DFT results

HSE06 predicts that As1 Cd1 In3 Te4 (P1) has an electron complexity factor (HSE06) of 0.9, a HSE06 conduction-band effective mass in the light-mass direction of 0.10 m_e, a m_e* (HSE06, heaviest direction) of 0.11 m_e, a smallest HSE06 direct gap between the first and second conduction bands near the band edge of 2.02 eV, an assured electron complexity factor (HSE06) of 0.9 and an assured electron density-of-states effective mass (HSE06) of 0.10 m_e.

HSE06 gives SrGeSe2 (Pmc21) an electron complexity factor (HSE06) of 1.2, a HSE06 conduction-band effective mass in the light-mass direction of 0.24 m_e, a m_e* (HSE06, heaviest direction) of 0.42 m_e, a smallest HSE06 direct gap between the first and second conduction bands near the band edge of 0.42 eV, an assured electron complexity factor (HSE06) of 1.2 and an assured electron density-of-states effective mass (HSE06) of 0.36 m_e.